First-principles data

TlGaSeTe in R3m by DFT (LDA) -> unit cell volume (hexagonal axes) 351.1 Å³, number of formula units Z 3, volume per atom 29.26 Å³
Ni₉Sb₈ in P6̄m2 by DFT-r2SCAN -> unit-cell volume (17 atoms) 282.7 Å³
Ag₂BaGeS₄ in I4̄2m by DFT-r2SCAN -> cell volume V 379.4 Å³, number of atoms in the cell 16, volume per atom 23.71 Å³
WMoTe₃Se in P3m1 by r2SCAN+rVV10 -> volume of the unit cell (12 atoms) 291.8 Å³, volume per atom 24.32 Å³
TaAu in Cmme by DFT-r2SCAN -> unit cell volume (Z = 4) 140.8 Å³
TiN by SCAN -> unit-cell volume (Z = 4) 75.95 Å³
cubic TaN by DFT (LDA) -> cell volume 82.81 Å³, number of atoms in the cell 8
KGaSiS4 in C2 by DFT-PBEsol -> unit cell volume 1068 Å³, number of formula units Z 6
IrRu3Pt2Ni2Si8 in Cm by PET-OMat-S (machine-learned potential) -> unit cell volume (Z = 2) 426.7 Å³
CdAsP in I2₁2₁2₁ by DFT-PBEsol -> unit cell volume (Z = 4) 277.6 Å³, volume per atom 23.13 Å³
NaLi₄InO₄ in Pmmn by r2SCAN+rVV10 -> volume of the conventional unit cell (Z = 2) 233.0 Å³, volume per atom 11.65 Å³
HgIn₂S₄ in I4̄ by DFT-PBEsol -> unit-cell volume 352.8 Å³, number of atoms in the cell 14
orthorhombic ZnSnN2 in Pna21 by DFT-r2SCAN -> unit cell volume 216.2 Å³, number of atoms in the cell 16
Pd₇Au₅ in C2/m by r2SCAN+rVV10 -> cell volume (Z = 2) 378.2 Å³
CsUAgSe3 in Cmcm by DFT-PBEsol -> volume of the conventional unit cell 697.9 Å³, number of formula units Z 4
Ge₂Sb₂Te₅ in Cm by SevenNet-0 (machine-learned potential) -> cell volume V (Z = 2) 587.1 Å³
Ga₂AlBAs₄ in R3m by r2SCAN+D4 -> unit cell volume (hexagonal axes, Z = 3) 487.3 Å³, volume per atom 20.30 Å³
LiLu4ScS8 in F-43m by DFT-PBEsol -> unit cell volume (56 atoms) 1286 Å³
RaN₂ in C2/c by PET-MAD-S 1.6 (machine-learned potential) -> conventional cell volume (Z = 4) 245.8 Å³
BaFeSi₂O₆ in I4/m by r2SCAN+U -> unit-cell volume (40 atoms) 572.8 Å³
CdMgS2 in I-42d by WC -> unit cell volume 383.4 Å³, number of atoms in the cell 16, volume per atom 23.96 Å³
NbBS in P6̄m2 by r2SCAN+rVV10 -> cell volume (Z = 2) 88.80 Å³
BaMgAsF in P4/nmm by DFT-r2SCAN -> volume of the conventional unit cell 185.7 Å³, number of formula units Z 2
Hf₃Ag in P4/mmm by DFT-HSE06 -> cell volume V (Z = 1) 85.12 Å³